Calculations on Sn3As4 [P-43m] (at 600 K) with r2SCAN+rVV10 yield a frequency below which heat is carried (50%) of 41 cm-1 and a frequency below which heat is carried (90%) of 83 cm-1.

With r2SCAN+U, we obtain for trigonal Ag2FeScO4 [P-3m1] (absolute temperature 600 K) a frequency below which heat is carried (50%) of 94 cm-1 and a frequency below which heat is carried (90%) of 276 cm-1.

Calculations on Ba3LaInS6 [R-3c] (at 600 K) with r2SCAN+rVV10 yield a frequency below which heat is carried (50%) of 35 cm-1 and a frequency below which heat is carried (90%) of 124 cm-1.

With r2SCAN+rVV10, we obtain for monoclinic CdBeTe2 [Cm] (absolute temperature 300 K) a frequency below which heat is carried (50%) of 29 cm-1 and a frequency below which heat is carried (90%) of 85 cm-1.

With r²SCAN, we obtain for triclinic neodymium orthoborate (absolute temperature 600 K) a frequency below which heat is carried (50%) of 61 cm-1 and a frequency below which heat is carried (90%) of 232 cm-1.

Calculations on rhombohedral ZnPtO3 [R-3] (absolute temperature 600 K) with r²SCAN yield a frequency below which heat is carried (50%) of 61 cm-1 and a frequency below which heat is carried (90%) of 165 cm-1.

With r2SCAN+rVV10, we obtain for gamma-indium(III) selenide (absolute temperature 600 K) a frequency below which heat is carried (50%) of 21 cm-1 and a frequency below which heat is carried (90%) of 37 cm-1.

Calculations on Mg2B24C [P-4n2] (at 300 K) with r²SCAN yield a frequency below which heat is carried (50%) of 139 cm-1 and a frequency below which heat is carried (90%) of 359 cm-1.

Calculations on orthorhombic Sr3As4 [Fdd2] (absolute temperature 600 K) with r2SCAN+rVV10 yield a frequency below which heat is carried (50%) of 37 cm-1 and a frequency below which heat is carried (90%) of 81 cm-1.

Calculations on monoclinic Ba3P14 [P2_1/c] (absolute temperature 600 K) with r²SCAN yield a frequency below which heat is carried (50%) of 28 cm-1 and a frequency below which heat is carried (90%) of 75 cm-1.

Calculations on Y3Fe2Al3O12 garnet (absolute temperature 600 K) with r2SCAN+U yield a frequency below which heat is carried (50%) of 59 cm-1 and a frequency below which heat is carried (90%) of 171 cm-1.